First-principles data

Q: What does DFT-PBEsol give for Zn2GaAl3O8 (Cm)?
A: The conventional cell volume is 281.8 Å³ and the number of formula units Z is 2.

Q: What does MACE-MPA-0 (machine-learned potential) give for PdCo2 (C2/c, monoclinic)?
A: The unit cell volume is 152.0 Å³, the number of atoms in the cell is 12 and the volume per atom is 12.67 Å³.

Q: What does r2SCAN+rVV10 give for magnesium dibromide (R-3m, rhombohedral)?
A: The volume of the unit cell (hexagonal axes, Z = 3) is 239.1 Å³.

Task: estimate the r2SCAN+rVV10 result for chalcopyrite cadmium germanium diphosphide.
Answer: cell volume V (16 atoms) 355.2 Å³ and volume per atom 22.20 Å³